DFT results

[r2SCAN] Ba2BN2F [Pnma], self-trapped hole: stabilisation energy of the self-trapped state = 0.30 eV, energy level above the valence band maximum = 0.93 eV, energy cost of the lattice distortion = 0.63 eV, hopping energy barrier E_hop = 0.11 eV
[r2SCAN] apatite-type V₃Ba₅O₁₂F, self-trapped electron polaron: stabilisation energy of the self-trapped state = 0.89 eV, E_c − E_t = 1.94 eV, energy cost of the lattice distortion = 1.05 eV, hopping energy barrier E_hop = 0.40 eV
[r2SCAN] tetragonal UK₂O₄ [I4/mmm, no. 139], self-trapped electron polaron: stabilisation energy of the self-trapped state = 0.76 eV, E_c − E_t = 1.54 eV, energy cost of the lattice distortion = 0.78 eV, hopping energy barrier E_hop = 0.23 eV
[r2SCAN] orthorhombic Cu₂BaSe₂, self-trapped hole polaron (remark: no self-trapped carrier was found): stabilisation energy of the self-trapped state = 0.00 eV
[r2SCAN] tetragonal MoAl₂O₆ [P4₂/mnm, no. 136], self-trapped hole polaron: stabilisation energy of the self-trapped state = 0.21 eV, energy level above the valence band maximum = 1.28 eV, energy cost of the lattice distortion = 1.07 eV
[r2SCAN] Ba3In2O6 [I4/mmm], self-trapped hole: stabilisation energy of the self-trapped state = 0.18 eV, energy level above the valence band maximum = 0.84 eV, energy cost of the lattice distortion = 0.66 eV
[r2SCAN] orthorhombic Ni₃Ta₂S₈ [Pbam, no. 55], self-trapped hole polaron (remark: no self-trapped carrier was found): stabilisation energy of the self-trapped state = 0.00 eV